Computed values

When negative charge carriers (e⁻) in monoclinic Y4Al2O9 is calculated with HSE06+SOC, the Seebeck coefficient at 600 K and a carrier concentration of 1e+18 cm⁻³ is -489 uV/K, the Seebeck coefficient at 600 K and a carrier concentration of 1e+19 cm⁻³ is -294 uV/K and the Seebeck coefficient at 600 K and a carrier concentration of 1e+20 cm⁻³ is -122 uV/K.
We ran HSE06+SOC on positive charge carriers (holes) in BaCuTeF [#129] and found that its Seebeck coefficient at 600 K and a carrier concentration of 1e+18 cm⁻³ is 558 uV/K, its Seebeck coefficient at 600 K and a carrier concentration of 1e+19 cm⁻³ is 360 uV/K, its Seebeck coefficient at 600 K and a carrier concentration of 1e+20 cm⁻³ is 171 uV/K and its Seebeck coefficient at 600 K and a carrier concentration of 1e+21 cm⁻³ is 69 uV/K.
When electrons in RbTbS2 [R-3m] is calculated with r²SCAN+SOC, the Seebeck coefficient at 600 K and a carrier concentration of 1e+18 cm⁻³ is -622 uV/K, the Seebeck coefficient at 600 K and a carrier concentration of 1e+19 cm⁻³ is -425 uV/K, the Seebeck coefficient at 600 K and a carrier concentration of 1e+20 cm⁻³ is -233 uV/K and the Seebeck coefficient at 600 K and a carrier concentration of 1e+21 cm⁻³ is -81 uV/K.
We ran HSE06+SOC on negative charge carriers (e⁻) in CaAl2C2 [#164] and found that its Seebeck coefficient at 600 K and a carrier concentration of 1e+18 cm⁻³ is -607 uV/K, its Seebeck coefficient at 600 K and a carrier concentration of 1e+19 cm⁻³ is -410 uV/K, its Seebeck coefficient at 600 K and a carrier concentration of 1e+20 cm⁻³ is -218 uV/K and its Seebeck coefficient at 600 K and a carrier concentration of 1e+21 cm⁻³ is -67 uV/K.
We ran r²SCAN+SOC on negative charge carriers (e⁻) in TeSe4 [#9] (remark: The undoped crystal's own electrons and holes change the coefficient by 10 μV/K or more up to 10¹⁸ per cm³ at 600 K and up to 10¹⁹ at 900 K, and the second set's often at heavier doping and lower temperature too. Those values, of which some even have their sign reversed, hang on the gap, and on giving electrons and holes the same relaxation time. r2SCAN usually makes a gap too narrow. HSE06 gives these bands a gap of 1.09 eV) and found that its Seebeck coefficient at 600 K and a carrier concentration of 1e+18 cm⁻³ is -565 uV/K, its Seebeck coefficient at 600 K and a carrier concentration of 1e+19 cm⁻³ is -487 uV/K, its Seebeck coefficient at 600 K and a carrier concentration of 1e+20 cm⁻³ is -292 uV/K and its Seebeck coefficient at 600 K and a carrier concentration of 1e+21 cm⁻³ is -109 uV/K.
When positive charge carriers (holes) in Ba2LaNbO6 [#12] is calculated with HSE06+SOC, the Seebeck coefficient at 600 K and a carrier concentration of 1e+18 cm⁻³ is 820 uV/K, the Seebeck coefficient at 600 K and a carrier concentration of 1e+19 cm⁻³ is 622 uV/K, the Seebeck coefficient at 600 K and a carrier concentration of 1e+20 cm⁻³ is 424 uV/K and the Seebeck coefficient at 600 K and a carrier concentration of 1e+21 cm⁻³ is 227 uV/K.
We ran r²SCAN+SOC on electrons in DyOF [R-3m] and found that its Seebeck coefficient at 600 K and a carrier concentration of 1e+18 cm⁻³ is -720 uV/K, its Seebeck coefficient at 600 K and a carrier concentration of 1e+19 cm⁻³ is -522 uV/K, its Seebeck coefficient at 600 K and a carrier concentration of 1e+20 cm⁻³ is -324 uV/K and its Seebeck coefficient at 600 K and a carrier concentration of 1e+21 cm⁻³ is -129 uV/K.
We ran HSE06+SOC on electrons in Sr2P4O12·6H2O [P-1] and found that its Seebeck coefficient at 600 K and a carrier concentration of 1e+18 cm⁻³ is -496 uV/K, its Seebeck coefficient at 600 K and a carrier concentration of 1e+19 cm⁻³ is -301 uV/K and its Seebeck coefficient at 600 K and a carrier concentration of 1e+20 cm⁻³ is -126 uV/K.
When positive charge carriers (holes) in BaNb2O6 (barium metaniobate) [#51] is calculated with HSE06+SOC, the Seebeck coefficient at 600 K and a carrier concentration of 1e+18 cm⁻³ is 794 uV/K, the Seebeck coefficient at 600 K and a carrier concentration of 1e+19 cm⁻³ is 595 uV/K, the Seebeck coefficient at 600 K and a carrier concentration of 1e+20 cm⁻³ is 397 uV/K and the Seebeck coefficient at 600 K and a carrier concentration of 1e+21 cm⁻³ is 198 uV/K.
When positive charge carriers (holes) in LaMg3Sb3 [#148] is calculated with r²SCAN+SOC (remark: The undoped crystal's own electrons and holes change the coefficient by 10 μV/K or more up to 10¹⁸ per cm³ at 900 K, and the second set's often at heavier doping and lower temperature too. Those values hang on the gap, and on giving electrons and holes the same relaxation time. r2SCAN usually makes a gap too narrow. HSE06 gives these bands a gap of 0.97 eV), the Seebeck coefficient at 600 K and a carrier concentration of 1e+18 cm⁻³ is 498 uV/K, the Seebeck coefficient at 600 K and a carrier concentration of 1e+19 cm⁻³ is 306 uV/K, the Seebeck coefficient at 600 K and a carrier concentration of 1e+20 cm⁻³ is 150 uV/K and the Seebeck coefficient at 600 K and a carrier concentration of 1e+21 cm⁻³ is 52 uV/K.
When negative charge carriers (e⁻) in ZrAsO4 [#8] is calculated with r²SCAN+SOC, the Seebeck coefficient at 600 K and a carrier concentration of 1e+18 cm⁻³ is -705 uV/K, the Seebeck coefficient at 600 K and a carrier concentration of 1e+19 cm⁻³ is -507 uV/K, the Seebeck coefficient at 600 K and a carrier concentration of 1e+20 cm⁻³ is -311 uV/K and the Seebeck coefficient at 600 K and a carrier concentration of 1e+21 cm⁻³ is -129 uV/K.
We ran r²SCAN+SOC on positive charge carriers (holes) in calcium ferrite-type strontium indate and found that its Seebeck coefficient at 600 K and a carrier concentration of 1e+18 cm⁻³ is 849 uV/K, its Seebeck coefficient at 600 K and a carrier concentration of 1e+19 cm⁻³ is 651 uV/K, its Seebeck coefficient at 600 K and a carrier concentration of 1e+20 cm⁻³ is 453 uV/K and its Seebeck coefficient at 600 K and a carrier concentration of 1e+21 cm⁻³ is 254 uV/K.
We ran HSE06+SOC on holes in Ru2ZrSi [Fm-3m] and found that its Seebeck coefficient at 600 K and a carrier concentration of 1e+18 cm⁻³ is 452 uV/K, its Seebeck coefficient at 600 K and a carrier concentration of 1e+19 cm⁻³ is 261 uV/K and its Seebeck coefficient at 600 K and a carrier concentration of 1e+20 cm⁻³ is 111 uV/K.
When positive charge carriers (holes) in Ag2P2O5F2 [#15] is calculated with r²SCAN+SOC (remark: The holes are so heavy that they may hop rather than move in bands, which the calculation assumes), the Seebeck coefficient at 600 K and a carrier concentration of 1e+18 cm⁻³ is 803 uV/K, the Seebeck coefficient at 600 K and a carrier concentration of 1e+19 cm⁻³ is 605 uV/K, the Seebeck coefficient at 600 K and a carrier concentration of 1e+20 cm⁻³ is 407 uV/K and the Seebeck coefficient at 600 K and a carrier concentration of 1e+21 cm⁻³ is 211 uV/K.
When negative charge carriers (e⁻) in YScF6 [#225] is calculated with HSE06+SOC, the Seebeck coefficient at 600 K and a carrier concentration of 1e+18 cm⁻³ is -816 uV/K, the Seebeck coefficient at 600 K and a carrier concentration of 1e+19 cm⁻³ is -617 uV/K, the Seebeck coefficient at 600 K and a carrier concentration of 1e+20 cm⁻³ is -419 uV/K and the Seebeck coefficient at 600 K and a carrier concentration of 1e+21 cm⁻³ is -222 uV/K.
We ran HSE06+SOC on positive charge carriers (holes) in Yb4Mg4Fe3H22 [#215] (remark: The holes are so heavy that they may hop rather than move in bands, which the calculation assumes) and found that its Seebeck coefficient at 600 K and a carrier concentration of 1e+19 cm⁻³ is 828 uV/K, its Seebeck coefficient at 600 K and a carrier concentration of 1e+20 cm⁻³ is 630 uV/K and its Seebeck coefficient at 600 K and a carrier concentration of 1e+21 cm⁻³ is 432 uV/K.
We ran r²SCAN+SOC on positive charge carriers (holes) in RbCd(CO3)F [#188] (remark: The holes are so heavy that they may hop rather than move in bands, which the calculation assumes) and found that its Seebeck coefficient at 600 K and a carrier concentration of 1e+18 cm⁻³ is 884 uV/K, its Seebeck coefficient at 600 K and a carrier concentration of 1e+19 cm⁻³ is 685 uV/K, its Seebeck coefficient at 600 K and a carrier concentration of 1e+20 cm⁻³ is 486 uV/K and its Seebeck coefficient at 600 K and a carrier concentration of 1e+21 cm⁻³ is 286 uV/K.
When negative charge carriers (e⁻) in GaAl2Sb3 [#9] is calculated with r²SCAN+SOC (remark: The undoped crystal's own electrons and holes change the coefficient by 10 μV/K or more up to 10¹⁸ per cm³ at 900 K, and the second set's often at heavier doping and lower temperature too. Those values hang on the gap, and on giving electrons and holes the same relaxation time. r2SCAN usually makes a gap too narrow. HSE06 gives these bands a gap of 1.35 eV), the Seebeck coefficient at 600 K and a carrier concentration of 1e+18 cm⁻³ is -641 uV/K, the Seebeck coefficient at 600 K and a carrier concentration of 1e+19 cm⁻³ is -444 uV/K, the Seebeck coefficient at 600 K and a carrier concentration of 1e+20 cm⁻³ is -250 uV/K and the Seebeck coefficient at 600 K and a carrier concentration of 1e+21 cm⁻³ is -91 uV/K.
When positive charge carriers (holes) in Zr2ON2 [#1] is calculated with r²SCAN+SOC, the Seebeck coefficient at 600 K and a carrier concentration of 1e+18 cm⁻³ is 685 uV/K, the Seebeck coefficient at 600 K and a carrier concentration of 1e+19 cm⁻³ is 486 uV/K, the Seebeck coefficient at 600 K and a carrier concentration of 1e+20 cm⁻³ is 289 uV/K and the Seebeck coefficient at 600 K and a carrier concentration of 1e+21 cm⁻³ is 98 uV/K.
We ran r²SCAN+SOC on negative charge carriers (e⁻) in zircon-type terbium vanadate and found that its Seebeck coefficient at 600 K and a carrier concentration of 1e+18 cm⁻³ is -606 uV/K, its Seebeck coefficient at 600 K and a carrier concentration of 1e+19 cm⁻³ is -408 uV/K, its Seebeck coefficient at 600 K and a carrier concentration of 1e+20 cm⁻³ is -217 uV/K and its Seebeck coefficient at 600 K and a carrier concentration of 1e+21 cm⁻³ is -73 uV/K.
When positive charge carriers (holes) in C2H3CuN4 [#14] is calculated with HSE06+SOC, the Seebeck coefficient at 600 K and a carrier concentration of 1e+18 cm⁻³ is 758 uV/K, the Seebeck coefficient at 600 K and a carrier concentration of 1e+19 cm⁻³ is 560 uV/K, the Seebeck coefficient at 600 K and a carrier concentration of 1e+20 cm⁻³ is 361 uV/K and the Seebeck coefficient at 600 K and a carrier concentration of 1e+21 cm⁻³ is 158 uV/K.
When positive charge carriers (holes) in CdZnS2 [#115] is calculated with r²SCAN+SOC, the Seebeck coefficient at 600 K and a carrier concentration of 1e+18 cm⁻³ is 662 uV/K, the Seebeck coefficient at 600 K and a carrier concentration of 1e+19 cm⁻³ is 464 uV/K, the Seebeck coefficient at 600 K and a carrier concentration of 1e+20 cm⁻³ is 274 uV/K and the Seebeck coefficient at 600 K and a carrier concentration of 1e+21 cm⁻³ is 124 uV/K.
We ran HSE06+SOC on holes in AgAlGeS4 [I-4] and found that its Seebeck coefficient at 600 K and a carrier concentration of 1e+18 cm⁻³ is 761 uV/K, its Seebeck coefficient at 600 K and a carrier concentration of 1e+19 cm⁻³ is 563 uV/K, its Seebeck coefficient at 600 K and a carrier concentration of 1e+20 cm⁻³ is 366 uV/K and its Seebeck coefficient at 600 K and a carrier concentration of 1e+21 cm⁻³ is 178 uV/K.
We ran r²SCAN+SOC on positive charge carriers (holes) in Ca4ZnO5 [#79] and found that its Seebeck coefficient at 600 K and a carrier concentration of 1e+18 cm⁻³ is 838 uV/K, its Seebeck coefficient at 600 K and a carrier concentration of 1e+19 cm⁻³ is 640 uV/K, its Seebeck coefficient at 600 K and a carrier concentration of 1e+20 cm⁻³ is 441 uV/K and its Seebeck coefficient at 600 K and a carrier concentration of 1e+21 cm⁻³ is 242 uV/K.
When negative charge carriers (e⁻) in monoclinic perovskite bismuth scandate is calculated with r²SCAN+SOC, the Seebeck coefficient at 600 K and a carrier concentration of 1e+18 cm⁻³ is -532 uV/K, the Seebeck coefficient at 600 K and a carrier concentration of 1e+19 cm⁻³ is -336 uV/K, the Seebeck coefficient at 600 K and a carrier concentration of 1e+20 cm⁻³ is -157 uV/K and the Seebeck coefficient at 600 K and a carrier concentration of 1e+21 cm⁻³ is -62 uV/K.
We ran r²SCAN+SOC on electrons in Ca2Bi2O7 [Imma] (remark: The undoped crystal's own electrons and holes change the coefficient by 10 μV/K or more up to 10¹⁸ per cm³ at 900 K, and the second set's often at heavier doping and lower temperature too. Those values hang on the gap, and on giving electrons and holes the same relaxation time. r2SCAN usually makes a gap too narrow. HSE06 gives these bands a gap of 1.93 eV) and found that its Seebeck coefficient at 600 K and a carrier concentration of 1e+18 cm⁻³ is -430 uV/K, its Seebeck coefficient at 600 K and a carrier concentration of 1e+19 cm⁻³ is -238 uV/K and its Seebeck coefficient at 600 K and a carrier concentration of 1e+20 cm⁻³ is -86 uV/K.
We ran HSE06+SOC on negative charge carriers (e⁻) in AgInGeSe4 [#82] and found that its Seebeck coefficient at 600 K and a carrier concentration of 1e+18 cm⁻³ is -351 uV/K, its Seebeck coefficient at 600 K and a carrier concentration of 1e+19 cm⁻³ is -169 uV/K and its Seebeck coefficient at 600 K and a carrier concentration of 1e+20 cm⁻³ is -54 uV/K.
When positive charge carriers (holes) in SrZrSi2O7 [#14] is calculated with r²SCAN+SOC (remark: The holes are so heavy that they may hop rather than move in bands, which the calculation assumes), the Seebeck coefficient at 600 K and a carrier concentration of 1e+18 cm⁻³ is 750 uV/K, the Seebeck coefficient at 600 K and a carrier concentration of 1e+19 cm⁻³ is 552 uV/K, the Seebeck coefficient at 600 K and a carrier concentration of 1e+20 cm⁻³ is 354 uV/K and the Seebeck coefficient at 600 K and a carrier concentration of 1e+21 cm⁻³ is 159 uV/K.
When negative charge carriers (e⁻) in CsCl-type IrGa [#221] is calculated with r²SCAN+SOC (remark: The undoped crystal's own electrons and holes change the coefficient by 10 μV/K or more up to 10²¹ per cm³ at 300 K, up to 10²¹ at 600 K and up to 10²¹ at 900 K, and the second set's often at heavier doping and lower temperature too. Those values hang on the overlap, and on giving electrons and holes the same relaxation time), the Seebeck coefficient at 600 K and a carrier concentration of 1e+18 cm⁻³ is -3 uV/K, the Seebeck coefficient at 600 K and a carrier concentration of 1e+19 cm⁻³ is -3 uV/K, the Seebeck coefficient at 600 K and a carrier concentration of 1e+20 cm⁻³ is -3 uV/K and the Seebeck coefficient at 600 K and a carrier concentration of 1e+21 cm⁻³ is -6 uV/K.
When holes in AgNb3O8 [Ibam] is calculated with r²SCAN+SOC, the Seebeck coefficient at 600 K and a carrier concentration of 1e+18 cm⁻³ is 789 uV/K, the Seebeck coefficient at 600 K and a carrier concentration of 1e+19 cm⁻³ is 591 uV/K, the Seebeck coefficient at 600 K and a carrier concentration of 1e+20 cm⁻³ is 392 uV/K and the Seebeck coefficient at 600 K and a carrier concentration of 1e+21 cm⁻³ is 195 uV/K.
We ran r²SCAN+SOC on positive charge carriers (holes) in Cu2MoO4 [#227] (remark: The undoped crystal's own electrons and holes change the coefficient by 10 μV/K or more up to 10¹⁸ per cm³ at 600 K and up to 10²⁰ at 900 K, and the second set's often at heavier doping and lower temperature too. Those values, of which some even have their sign reversed, hang on the gap, and on giving electrons and holes the same relaxation time. r2SCAN usually makes a gap too narrow. HSE06 gives these bands a gap of 1.94 eV) and found that its Seebeck coefficient at 600 K and a carrier concentration of 1e+18 cm⁻³ is 826 uV/K, its Seebeck coefficient at 600 K and a carrier concentration of 1e+19 cm⁻³ is 672 uV/K, its Seebeck coefficient at 600 K and a carrier concentration of 1e+20 cm⁻³ is 475 uV/K and its Seebeck coefficient at 600 K and a carrier concentration of 1e+21 cm⁻³ is 279 uV/K.
When negative charge carriers (e⁻) in TlAlMo2O8 (thallium aluminum molybdate) [#164] is calculated with HSE06+SOC, the Seebeck coefficient at 600 K and a carrier concentration of 1e+18 cm⁻³ is -822 uV/K, the Seebeck coefficient at 600 K and a carrier concentration of 1e+19 cm⁻³ is -623 uV/K, the Seebeck coefficient at 600 K and a carrier concentration of 1e+20 cm⁻³ is -425 uV/K and the Seebeck coefficient at 600 K and a carrier concentration of 1e+21 cm⁻³ is -227 uV/K.